| crystal | symmetry | system | method | remark | result | experiment |
|---|---|---|---|---|---|---|
| SrNiCuGe2 | I-4m2, no. 119 | - | DFT (r2SCAN) | - | strontium 4d density of states at the Fermi energy per eV per strontium atom 0.45; nickel 3d density of states at the Fermi energy per eV per nickel atom 0.82; copper 3d density of states at the Fermi energy per eV per copper atom 0.17; germanium 4s density of states at the Fermi energy per eV per germanium atom 0.045; germanium 4p density of states at the Fermi energy per eV per germanium atom 0.48 | - |
| SrAu5Sb2 | Immm, no. 71 | - | DFT (r2SCAN) | - | N(EF) with SOC 0.32 per eV per atom | - |
| MnAl2(PO4)2F2·5H2O | P-1 | - | r2SCAN+U | - | site-resolved magnetic moment (Mn) 4.27 μ_B | - |
| Sr13Al6Si8O | C2/m, no. 12 | - | DFT (r2SCAN) | - | minimum strontium–oxygen bond distance d_min 2.42 Å; minimum aluminum–silicon bond distance d_min 2.46 Å; minimum strontium–silicon bond distance d_min 3.25 Å; minimum strontium–aluminum bond distance d_min 3.28 Å | - |
| Mg3PdIn | C2/m, no. 12 | - | DFT (r2SCAN) | - | single-crystal elastic constant C46 -3.3 GPa | - |
| ordered GaAs0.75P0.25 | P-43m, no. 215 | C replacing As (C_As) | r2SCAN with HSE06 band edges | - | ε(0/-) − Ev 0.04 eV; Ec − ε(0/-) 1.63 eV | - |
| FeAuI4 | I-4, no. 82 | - | r2SCAN+U+rVV10 shifted to the HSE06 gap | - | n⊥c (λ = 589 nm) 3.73; refractive index nc at 589 nm 4.63 | - |
| In2GeSe | I-42d, no. 122 | missing Ge atom (v_Ge), in the growth limit that most favours this defect | r2SCAN+rVV10 with HSE06 band edges | further charges may be stable | formation energy in the +2 charge state with the Fermi level at the valence band maximum 1.02 eV; formation energy in the +1 charge state with the Fermi level at the valence band maximum 1.38 eV; formation energy in the 0 charge state with the Fermi level at the valence band maximum 1.74 eV; formation energy in the -1 charge state with the Fermi level at the valence band maximum 2.37 eV; formation energy in the -2 charge state with the Fermi level at the valence band maximum 3.20 eV | - |
| PbCuO2 | Cmmm | on the lattice of CaCuO2 | DFT-PBEsol | - | mean NN distance 2.023 Å; average of the 8 shortest interatomic distances from the Pb site 2.496 Å | - |
| Na3OCl | Pm-3m | Cl on O's site, in the growth that favours it most | r2SCAN with HSE06 band edges | - | formation energy in the +1 charge state with the Fermi level at the valence band maximum -1.26 eV; formation energy in the 0 charge state with the Fermi level at the valence band maximum 2.30 eV; formation energy in the -1 charge state with the Fermi level at the valence band maximum 6.20 eV | - |
| K2PtH4(100) surface | P42/mnm, no. 136 | 13.9 Å slab | DFT-PBEsol | - | surface electron affinity 1.81 eV | - |
| NaSn2 | C2/m | - | DFT (r2SCAN) | - | ratio of bulk to shear moduli (K/G) 1.69; longitudinal acoustic velocity 3.29 km/s; shear-wave speed cs 1.89 km/s; mean sound velocity vm 2.10 km/s; θ_Debye 203 K; minimum lattice thermal conductivity κ_min 0.41 W/(m K) | - |
| ordered Sc0.5In0.5N | R-3m, no. 166 | - | DFT (r2SCAN) | - | average electron effective mass 0.73 m₀ | - |
| open-framework Si (Si24) | Cmcm, no. 63 | +1% biaxial (010) strain at constant perpendicular cell length | DFT (r2SCAN) | without LO-TO splitting | highest phonon wavenumber at q = 0 (without LO–TO splitting) 522 cm^-1 | unstrained Si (diamond, Fd-3m): highest zone-centre phonon 520.2 cm⁻¹ (single crystal, 298 K, Raman scattering) |
| CuAuGa | Ama2 | - | DFT (r2SCAN) | - | real relative permittivity (n² − k²) at 633 nm -14; imaginary part of the dielectric function at 633 nm 17 | - |
| La2NiO4 | Cmce, no. 64 | Ba replacing La (Ba_La), 12.5% Ba doping | DFT-PBEsol | doubtful: the moment doesn't fit the electron count, so bands are partly filled on this k-mesh | electronic density of states near the Fermi level (within about 0.4 eV) 0.231 states/eV per atom; spin polarization near the Fermi level -30.71 %; M_tot per cell 3.566 μ_B; maximum local spin moment 0.721 μ_B | - |
| La3As2O7Br | P42/mnm | - | DFT (r2SCAN) | - | average electron effective mass 1.10 m₀ | - |
| kesterite Cu2ZnSiSe4 | - | electrons | HSE06 + SOC | - | absolute Seebeck coefficient S(T = 300 K) at doping level N = 1e+18 cm⁻³ -255 uV/K; absolute Seebeck coefficient S(T = 300 K) at doping level N = 1e+19 cm⁻³ -96 uV/K; absolute Seebeck coefficient S(T = 300 K) at doping level N = 1e+20 cm⁻³ -37 uV/K | - |
| amorphous Zn64Al31In5 oxide | - | - | r2SCAN+rVV10 | a learned potential made the glass; this method failed its lab check; its conductivities tend to be low | vibrational thermal conductivity at 600 K in the Allen–Feldman model 0.851 W/(m K) | - |
| CoSnGe | F-43m | - | DFT (r2SCAN) | - | electronic density of states near the Fermi level (within about 0.4 eV) 0.592 states/eV per atom; highest zone-center phonon frequency of the computed cell 217.5 cm^-1; CoSn2–CoGe2 mixing energy (Fm-3m endmembers as reference) 51.11 meV atom⁻¹ | - |
| Y4FeGe8 | Pmm2, no. 25 | - | PBEsol+DMFT at 600 K with a fixed double counting, paramagnetic | - | PM-state E_gap (DMFT) 0.0 eV; m*/m_DFT from DMFT 1.45; linear specific-heat coefficient γ (DMFT, per f.u.) 29.0 mJ/(mol K²); instantaneous local moment (DFT+DMFT) 1.887 μ_B; long-time local moment from DMFT 0.90 μ_B | - |
| ordered LaMg0.5Cd0.5 | P4/mmm, no. 123 | - | hybrid DFT (HSE06) | - | min. optical phonon freq. at Γ (imag. as negative) 80.52 cm^-1 | - |
| TiO(SO4) | C2/c, no. 15 | electrons | r2SCAN + SOC | - | absolute Seebeck coefficient S(T = 600 K) at doping level N = 1e+18 cm⁻³ -795 uV/K; absolute Seebeck coefficient S(T = 600 K) at doping level N = 1e+19 cm⁻³ -597 uV/K; absolute Seebeck coefficient S(T = 600 K) at doping level N = 1e+20 cm⁻³ -398 uV/K; absolute Seebeck coefficient S(T = 600 K) at doping level N = 1e+21 cm⁻³ -198 uV/K | - |
| Zr2Cr3Ru | Cmcm, no. 63 | - | DFT (r2SCAN) | - | n(Zr 4d) per atom summed over filled states 3.0; barycentre of the filled part of the Zr 4d band referenced to the Fermi energy -1.97 eV; n(Cr 3d) per atom summed over filled states 5.0; barycentre of the filled part of the Cr 3d band referenced to the Fermi energy -1.97 eV; n(Ru 4d) per atom summed over filled states 7.4; barycentre of the filled part of the Ru 4d band referenced to the Fermi energy -2.59 eV | - |